Simulation summary

LiFe2F6 (C2), start: HSE06 by G₀W₀@HSE06 -> QP energy gap E_g from HSE06-based G0W0 3.89 eV, smallest direct QP gap between same-spin bands from one-shot GW on HSE06 6.24 eV, splitting between majority- and minority-spin valence band edges in HSE06-based G0W0 2.34 eV
La2Mn2O3S2 (I4/mmm), start: HSE06 by G₀W₀@HSE06 -> QP energy gap E_g from HSE06-based G0W0 3.26 eV, smallest direct QP gap between same-spin bands from one-shot GW on HSE06 3.70 eV, spin splitting of the conduction band edge (HSE06+G0W0) 0.00 eV, splitting between majority- and minority-spin valence band edges in HSE06-based G0W0 0.00 eV